Simulation summary

rutile TiO2 [P42/mnm, tetragonal] by DFT-PBEsol -> unit cell volume (Z = 2) 61.95 Å³, volume per atom 10.33 Å³
In3NAs2 [P3m1, trigonal] by DFT-r2SCAN -> cell volume 285.8 Å³, number of formula units Z 2
Ba2ZnV2O8 [P21/c, monoclinic] by DFT-r2SCAN -> conventional cell volume (Z = 4) 790.9 Å³
Na2PdCuH6 [Fm-3m, cubic] by DFT-PBEsol -> cell volume (40 atoms) 350.8 Å³